DFT results

## AgCuS6 (space group C2/m)
r2SCAN+rVV10 results
nearest neighbours (S–S): 2.01 Å
nearest neighbours (Cu–S): 2.28 Å
nearest neighbours (Ag–S): 2.55 Å